Simulation summary

Ga5B3N7P in P3m1 by rVV10 -> conventional cell volume 174.7 Å³, number of atoms in the cell 16, volume per atom 10.92 Å³
Rb3LiI8 in Cm by rev-vdW-DF2 -> cell volume 1121 Å³, number of formula units Z 2, volume per atom 46.73 Å³
CaZr2Ir2 in Fmmm by r2SCAN+SOC -> conventional cell volume 447.8 Å³, number of atoms in the cell 20
Rh3Ga in Pm-3m by DFT-LDA -> conventional cell volume (Z = 1) 53.53 Å³, volume per atom 13.38 Å³
Mg5Rh4Ga2 in P-1 by r²SCAN -> volume of the conventional unit cell 176.9 Å³, number of formula units Z 1
α-Ga2O3 in R-3c by WC -> conventional cell volume (hexagonal axes, 30 atoms) 296.5 Å³
SrAuMnAs2 in I-4m2 by r²SCAN -> cell volume 220.6 Å³, number of atoms in the cell 10
RbLi2SbBr6 in R-3 by optB88-vdW -> cell volume V (hexagonal axes, 30 atoms) 980.7 Å³
Hf2Zr4CB5 in P3m1 by GGA-PBEsol -> cell volume V (Z = 1) 166.4 Å³
PtPd2In in P4/mmm by HSE -> unit cell volume (4 atoms) 64.12 Å³
ordered SrMg0.75Cd0.25CoP2O8 in P1 by r2SCAN+U -> unit cell volume 618.3 Å³, number of atoms in the cell 52, volume per atom 11.89 Å³
MgO in Fm-3m by r2SCAN+rVV10 -> cell volume V 73.84 Å³, number of atoms in the cell 8
CaV4O5 in I4/m by r²SCAN -> unit cell volume 210.4 Å³, number of formula units Z 2, volume per atom 10.52 Å³
L12 Pt3Al by DFT-LDA -> cell volume (4 atoms) 57.19 Å³
ScPd2Cd in Fm-3m by revTPSS -> volume of the conventional unit cell 271.7 Å³, number of atoms in the cell 16
MgZnAsBr in P-3m1 by r²SCAN -> unit cell volume (8 atoms) 181.9 Å³, volume per atom 22.74 Å³
Fe7InCN in F-43m by LAK -> unit cell volume 491.4 Å³, number of atoms in the cell 40
SrB3PO8 in P212121 by r²SCAN -> cell volume V (Z = 4) 522.1 Å³
ordered Si0.5Ge0.3Sn0.2 in R3m by GFN1-xTB (tight binding) -> unit cell volume (hexagonal axes) 738.0 Å³, number of atoms in the cell 30
MgPt6Zn in Fm-3m by GGA-PBEsol -> unit-cell volume (32 atoms) 471.6 Å³
RbHfF5 in Cmce by r²SCAN -> volume of the conventional unit cell (Z = 8) 835.5 Å³
LiAgAl2S4 in I-4 by r²SCAN -> volume of the conventional unit cell (16 atoms) 328.5 Å³
SrLa2Se3 in P-3m1 by r²SCAN -> volume of the unit cell (6 atoms) 175.2 Å³
CoRuP2 in P21/m by r²SCAN -> volume of the conventional unit cell (8 atoms) 100.3 Å³, volume per atom 12.53 Å³